Computed values

Crystal	Space group	Functional	Result
ZrTiVSi6	Cm	DFT-HSE06	conventional cell volume (18 atoms) 256.8 Å³; volume per atom 14.26 Å³
Hf2ZrSi3O12	P1	DFT-PBEsol	unit-cell volume (Z = 1) 299.0 Å³
Si3N4	C2/m	DFT-r2SCAN	unit-cell volume 1264 Å³; number of formula units Z 16
Cd5ZnS5Se	P3m1	PET-OMAD-S (machine-learned potential)	unit cell volume (Z = 1) 292.2 Å³